Computed values

According to MACE-MPA-0 (machine-learned potential), Ag12InAu3 (Fmm2) has a cell volume V of 1167 Å³ and a number of atoms in the cell of 64.

At the r²SCAN level, ScBN2 (P3m1, trigonal) shows a cell volume V of 40.97 Å³ and a number of formula units Z of 1.

At the SevenNet-0 (machine-learned potential) level, ScNbF8 (Amm2) shows a cell volume V (20 atoms) of 261.5 Å³.

At the r²SCAN level, BaCaSn (Pnma) shows a cell volume V (Z = 4) of 457.8 Å³.

At the PET-OMat-S (machine-learned potential) level, VTi3Si8 (Cm, monoclinic) shows a cell volume V (Z = 2) of 337.3 Å³.

According to r²SCAN, Ni6ScAs4 (P-6m2, hexagonal) has a cell volume V of 146.3 Å³ and a number of atoms in the cell of 11.

At the r²SCAN+rVV10 level, aluminium orthovanadate (Pc, monoclinic) shows a cell volume V (Z = 2) of 114.5 Å³.

At the PBE level, cubic BaSnO3 (Pm-3m) shows a cell volume V (Z = 1) of 75.27 Å³.

At the WC level, Zn3Cd2S2Se3 (Imm2, orthorhombic) shows a cell volume V of 471.9 Å³ and a number of atoms in the cell of 20.

According to r²SCAN+rVV10, In4YBr7 (C2/m, monoclinic) has a cell volume V (24 atoms) of 802.1 Å³.

At the PBEsol level, AuCs2H5 (I4mm, tetragonal) shows a cell volume V of 355.1 Å³ and a number of atoms in the cell of 16.

According to LDA, InGa3As4 (I-42m) has a cell volume V of 375.4 Å³ and a number of formula units Z of 2.

According to r²SCAN, Al3MoTi2 (Cmmm, orthorhombic) has a cell volume V of 187.1 Å³ and a number of formula units Z of 2.

According to r²SCAN, Cu2TlCsCl4 (I222, orthorhombic) has a cell volume V of 490.6 Å³ and a number of atoms in the cell of 16.

At the MACE-MPA-0 (machine-learned potential) level, Ti2V2TaSi10 (I4/mmm, tetragonal) shows a cell volume V of 401.7 Å³ and a number of formula units Z of 2.

According to PBEsol, Sn2Cd2S3Se (Pm, monoclinic) has a cell volume V of 178.6 Å³ and a number of formula units Z of 1.

According to LDA, cinnabar cadmium(II) telluride has a cell volume V of 176.9 Å³ and a number of formula units Z of 3.

According to PBE+D3(BJ), HfSnSSe3 (P3m1) has a cell volume V (Z = 1) of 144.9 Å³.

At the SevenNet-l3i5 (machine-learned potential) level, WTi2 (I4/mmm, tetragonal) shows a cell volume V of 96.62 Å³, a number of atoms in the cell of 6 and a volume per atom of 16.10 Å³.

According to PBE, D03 CoFe3 has a cell volume V (Z = 4) of 186.0 Å³.

At the HSE06 level, HfZr2MoN4 (P3m1) shows a cell volume V of 89.86 Å³ and a number of formula units Z of 1.

At the AM05 level, gamma-tritin tetranitride shows a cell volume V of 741.6 Å³ and a number of atoms in the cell of 56.

According to PBEsol, dizirconium carbide (P-3m1, trigonal) has a cell volume V (3 atoms) of 50.71 Å³ and a volume per atom of 16.90 Å³.

At the PBEsol level, Ga2ZnLu9 (Cmmm, orthorhombic) shows a cell volume V of 580.5 Å³, a number of atoms in the cell of 24 and a volume per atom of 24.19 Å³.